Computed values

Crystal	Symmetry	System	Theory	Lattice thermal conductivity [W/(m K)]	Isotopically pure lattice thermal conductivity [W/(m K)]	Lattice thermal conductivity in 100 nm grains [W/(m K)]	Lattice thermal diffusivity [mm²/s]	Isochoric heat capacity [MJ/(m³ K)]	Heat capacity weighted anharmonic linewidth percent of frequency
GdPS	Pnma	at a temperature of 600 K	r2SCAN	3.1	3.1	2.4	1.6	1.96	2.1